Within HSE06, (H3O)ClO4 (space group P21/c) is found to have a calculated least direct gap of 7.95 eV and a calculated band gap with spin-orbit coupling of 7.95 eV.

Rb3Nb2AsSe11 (space group Cc, monoclinic) (structure relaxed with r2SCAN+rVV10) was studied in G₀W₀@PBE, where its calculated least direct gap equals 2.21 eV.

Within r2SCANh, ZnBe(CN2)2 (space group I-42d, tetragonal) is found to have a calculated least direct gap of 4.57 eV, a density of 2.89 g/cm³ and an energy above competing phases of 28 meV/atom.

MgNi3S4 (space group R-3m, rhombohedral) was studied in r2SCAN, where its calculated least direct gap equals 1.26 eV.

La2Se3 (space group P-3m1) was studied in r2SCAN+rVV10, where its calculated least direct gap equals 2.18 eV. Measurements on La2Se3 (I-43d) find a band gap of 2.3 eV.

Within HSE06, CsOsTeO6 (space group Imma, orthorhombic) is found to have a calculated least direct gap of 1.86 eV.

zincblende beryllium selenide (space group F-43m, cubic) (geometry optimized with r2SCAN) was studied in PBE0, where its calculated least direct gap equals 6.06 eV. In experiments on it, the smallest direct gap is 5.5 eV (zincblende, direct gap at zone centre).

Within HSE06, AuAsTeO6 (space group P-31c, trigonal) is found to have a calculated least direct gap of 0.73 eV, a calculated band gap with spin-orbit coupling of 0.48 eV and a calculated least direct gap with spin-orbit coupling of 0.48 eV.